First-principles data

According to GGA-PBEsol, monoclinic strontium magnesium zirconium nitride Sr₂MgZr₃N₆ (No. 12) has a unit cell volume (Z = 2) of 324.5 Å³ and a volume per atom of 13.52 Å³.
At the r2SCAN+rVV10 level, orthorhombic bismuth cobalt oxide BiCoO₃ (No. 62) shows a volume of the unit cell (20 atoms) of 215.8 Å³ and a volume per atom of 10.79 Å³.
According to r²SCAN, tetragonal NiFe₂TaTi₂As₃ (No. 119) has a unit-cell volume of 265.3 Å³ and a number of atoms in the cell of 18.
At the PET-OMat-S+D3(BJ) (machine-learned potential) level, Zn2SSe (R3m) shows a unit-cell volume (hexagonal axes) of 252.3 Å³, a number of formula units Z of 3 and a volume per atom of 21.03 Å³.
At the r2SCAN+rVV10 level, triclinic TiZnSb₂O₆ (No. 2) shows a conventional cell volume (Z = 4) of 540.0 Å³ and a volume per atom of 13.50 Å³.
At the HSE level, monoclinic K₆H₂ClF₃ (No. 8) shows a unit-cell volume of 539.4 Å³ and a number of atoms in the cell of 24.
At the r²SCAN level, monoclinic sodium gallium rhodium oxide Na₃GaRh₂O₆ (No. 12) shows a volume of the conventional unit cell (24 atoms) of 253.7 Å³ and a volume per atom of 10.57 Å³.
According to HSEsol, LiAl2Te3I (Cm) has a unit cell volume (14 atoms) of 449.8 Å³.
At the GGA-PBE level, beta-Zr (Im-3m) shows a conventional cell volume (2 atoms) of 45.74 Å³.
At the r²SCAN level, CuF3 (R-3c) shows a unit cell volume (hexagonal axes) of 265.4 Å³ and a number of atoms in the cell of 24.
At the r²SCAN level, orthorhombic lanthanum silver silicide LaAgSi₂ (No. 63) shows a conventional cell volume of 333.6 Å³, a number of formula units Z of 4 and a volume per atom of 20.85 Å³.
According to r²SCAN, KBa3Si5B7O24 (P3) has a unit-cell volume (Z = 1) of 469.2 Å³ and a volume per atom of 11.73 Å³.
According to PET-MAD-S 1.6 (machine-learned potential), monoclinic strontium tin sulfide Sr₂SnS₄ (No. 11) has a conventional cell volume (14 atoms) of 378.6 Å³.
According to optB86b-vdW, tetragonal Au-Ni-Zn compound AuNi₂Zn (No. 119) has a unit cell volume (8 atoms) of 103.7 Å³.
According to r2SCAN+rVV10, tetragonal magnesium cadmium zinc sulfide MgCdZn₂S₄ (No. 121) has a conventional cell volume of 342.6 Å³, a number of atoms in the cell of 16 and a volume per atom of 21.41 Å³.
At the GGA-PBEsol level, Dy2SiTe (C2/m) shows a unit cell volume of 624.0 Å³ and a number of formula units Z of 6.